Ir5V3 (space group Cmmm) by r²SCAN -> calculated energy gap including spin-orbit interaction 0.00 eV
Pt2La3Ge4 (space group C2/m) by r²SCAN -> calculated energy gap including spin-orbit interaction 0.00 eV
Ta3ZrMg2N6 (space group C2/m) by r²SCAN -> calculated energy gap including spin-orbit interaction 0.00 eV
Ba2Au4Ge3Sb (space group P-4m2) by r²SCAN -> calculated energy gap including spin-orbit interaction 0.00 eV
InBa2SbAs (space group P2_1/m) by r2SCAN+rVV10 -> calculated energy gap including spin-orbit interaction 0.00 eV
MoSe0.75S1.25 (space group P63/mmc), random alloy by HSE -> calculated energy gap including spin-orbit interaction 1.45 eV, calculated bandgap bowing coefficient b -0.02 eV
Ga0.75In0.25TaO4 (space group P2/c), random alloy by HSE -> calculated energy gap including spin-orbit interaction 5.22 eV, calculated minimum direct band gap 5.47 eV, calculated bandgap bowing coefficient b 0.15 eV
AlSi2Te6 (space group C2/c) by HSE -> calculated energy gap including spin-orbit interaction 0.00 eV
Zn0.25Mg0.75Al2O4 (space group Fd-3m), random alloy by HSE -> calculated energy gap including spin-orbit interaction 6.76 eV, calculated minimum direct band gap 6.80 eV, calculated bandgap bowing coefficient b 0.65 eV
Au3BaAs3 (space group Pm-3n) by r2SCAN+rVV10 -> calculated energy gap including spin-orbit interaction 0.00 eV
Hf2CBrCl (space group P3m1) by HSE -> calculated energy gap including spin-orbit interaction 0.00 eV
In0.5Sc0.5TaO4 (space group P2/c), random alloy by HSE -> calculated energy gap including spin-orbit interaction 5.50 eV, calculated minimum direct band gap 5.76 eV, calculated bandgap bowing coefficient b 0.78 eV
Au5In2Sb2 (space group P-1) by r²SCAN -> calculated energy gap including spin-orbit interaction 0.00 eV
Sn5MnCl12 (space group C2/m) by r2SCAN+U+rVV10 -> calculated energy gap including spin-orbit interaction 2.58 eV
Sr2Ir4AlGe3 (space group P-4m2) by r²SCAN -> calculated energy gap including spin-orbit interaction 0.00 eV
CmSeCl (space group Pnma) by r²SCAN -> calculated energy gap including spin-orbit interaction 1.64 eV
Sr3V0.5P1.5O8 (space group R-3m), random alloy by HSE -> calculated energy gap including spin-orbit interaction 5.47 eV
ZnPt2Ti2 (space group P4/mbm) by r²SCAN -> calculated energy gap including spin-orbit interaction 0.00 eV
Cu2CdSi0.375Ge0.625S4 (space group Pmn2_1), random alloy by HSE -> calculated energy gap including spin-orbit interaction 1.88 eV, calculated bandgap bowing coefficient b 0.14 eV
PtTaTe5 (space group Cmcm) by HSE -> calculated energy gap including spin-orbit interaction 0.00 eV
(Sc0.9375Al0.0625)2O3 (space group Ia-3), random alloy by HSE (remark: The cell didn't keep the structure that is given, since the atoms of one kind of site moved 0.12 Å together, so its values are those of a distorted form) -> calculated energy gap including spin-orbit interaction 5.71 eV
Hf0.257Zr0.743S2 (space group P-3m1), random alloy by HSE -> calculated energy gap including spin-orbit interaction 1.70 eV, smallest vertical energy gap at the Brillouin-zone points calculated 2.45 eV, calculated bandgap bowing coefficient b 0.09 eV
InSb2Te (space group C2/m) by r2SCAN+rVV10 -> calculated energy gap including spin-orbit interaction 0.00 eV
BaBi2Si3O12Te (space group P2_13) by HSE -> calculated energy gap including spin-orbit interaction 4.40 eV
Bi3La12SbO28 (space group C2/m) by r2SCANh -> calculated energy gap including spin-orbit interaction 2.92 eV, ρ_calc 6.88 g/cm^3, energy relative to competing phases 1 meV per atom
OsCoAcO6 (space group P312) by r2SCAN+U -> calculated energy gap including spin-orbit interaction 0.00 eV
CdHgMg14O16 (space group P4/mmm) by HSE -> calculated energy gap including spin-orbit interaction 2.82 eV, ρ_calc 4.73 g/cm^3, energy relative to competing phases 95 meV per atom
Y4SiTe2Se (space group P2/m) by HSE -> calculated energy gap including spin-orbit interaction 0.00 eV
Ti4YBa2NaO12 (space group P2/c) by HSE -> calculated energy gap including spin-orbit interaction 5.78 eV, ρ_calc 4.10 g/cm^3, energy relative to competing phases 20 meV per atom
Ru2PaBa3O9 (space group P-3m1) by r²SCAN -> calculated energy gap including spin-orbit interaction 0.00 eV
Zn3Ta4Zr2C3 (space group C2/c) by r²SCAN -> calculated energy gap including spin-orbit interaction 0.00 eV
Ba5Nb2.5Ta1.5O15 (space group P-3m1), random alloy by HSE -> calculated energy gap including spin-orbit interaction 4.18 eV, calculated minimum direct band gap 4.27 eV, calculated bandgap bowing coefficient b 0.40 eV, bowing parameter b (with SOC) 0.28 eV